Computed values

InTaF6 (P1) was studied in r2SCAN, where its CBM effective mass equals 6.10 m0.
Within r2SCAN+rVV10, monoclinic LaAcCuSe4 (P21/m, monoclinic) is found to have a lanthanum 5d density of states at the Fermi energy per eV per lanthanum atom of 0.013, a lanthanum 4f density of states at the Fermi energy per eV per lanthanum atom of 0.015, a copper 3d density of states at the Fermi energy per eV per copper atom of 0.069, an actinium 6d density of states at the Fermi energy per eV per actinium atom of 0.012, an actinium 5f density of states at the Fermi energy per eV per actinium atom of 0.011 and a selenium 4p density of states at the Fermi energy per eV per selenium atom of 0.098.
Ta2NbMoS8 (Pmm2) was studied in r2SCAN+rVV10, where its volume scaling exponent of the magnetic moment equals 0.50 and its bulk modulus B equals 39.9 GPa.
Within r2SCAN, rhombohedral KLiF2 (R-3m, rhombohedral) is found to have an average ε_∞ of 1.673, an orientationally averaged refractive index in the long-wavelength limit of 1.294 and a n_e − n_o of -0.017.
orthorhombic Ba3Zn11 (Immm, orthorhombic) was studied in r2SCAN, where its wavelength at the reflectance minimum equals 540 nm and its R at the reflectance dip equals 52 %.
Within r2SCAN+rVV10, the (010) surface of Mg2HgSe3 (Cc) is found to have a surface ionization energy of 6.32 eV.
The point defect Mg(Y) in monoclinic YWN3 (P21/m, monoclinic) (in equilibrium with the phases into which the crystal would decompose) was studied in r2SCAN with HSE06 band edges, where its formation energy with the Fermi level at midgap equals 3.04 eV.
Within r2SCAN+rVV10, glassy Si-Al-Ca-O (cation ratio Si:Al:Ca = 58:33:9) (remark: a learned potential made the glass) is found to have an electronic dielectric constant of 2.40 and an ε_static of 5.89.
Within r2SCAN+rVV10, tetragonal Tl2HgSnSe4 (I-42m, tetragonal) is found to have a m_h (∥ ab) of 0.39 m0 and a c-axis hole effective mass of 1.4 m0.
rhombohedral LaAc3S6 (R-3, rhombohedral) was studied in r2SCAN+rVV10, where its formation energy from the elements equals -2.47 eV per atom.
tetragonal Sc2SbTe(110) (P4/mmm, tetragonal) (11.6 Å film) was studied in HSE06, where its calculated band gap equals 0.00 eV.
orthorhombic PrAuAl (Pnma, orthorhombic) was studied in r2SCAN, where its intraband plasma frequency equals 3.07 eV, its r.m.s. Fermi speed equals 3.24 ×10⁵ m/s, its ρ·λ equals 18.3 ×10⁻¹⁶ Ω m², its ħω_p,min equals 2.62 eV, its plasma frequency along the direction where it is highest equals 3.55 eV and its ρ × λ (best axis) equals 13.6 ×10⁻¹⁶ Ω m².
The point defect Fe(Sn) in wurtzstannite CZTS (in the growth that favours it most) was studied in r2SCAN with HSE06 band edges, where its energy of formation for net charge 0 with the electron chemical potential at the VBM equals 1.06 eV, its energy of formation for net charge -1 with the electron chemical potential at the VBM equals 1.16 eV and its energy of formation for net charge -2 with the electron chemical potential at the VBM equals 2.96 eV.
Within r2SCAN+rVV10, monoclinic BaPb2CdBr8 (P2/m, monoclinic) is found to have a number of electrons in occupied 5p states per Ba atom of 6.0, a Ba 5p-band center vs. VBM (occupied states) of -11.68 eV, a number of electrons in occupied 6s states per Pb atom of 2.0, a Pb 6s-band center vs. VBM (occupied states) of -6.45 eV, a number of electrons in occupied 6p states per Pb atom of 1.3 and a number of electrons in occupied 4d states per Cd atom of 10.
Within r2SCAN, orthorhombic CaMgIr (Pnma, orthorhombic) is found to have a C44 of 48.6 GPa, a C55 of 34.0 GPa and a C66 of 44.6 GPa.
Within LDA, a (100)-oriented film of cobalt digermanide (about 7 Å thick, with Pt for the outermost Co) is found to have an electron work function of 4.87 eV.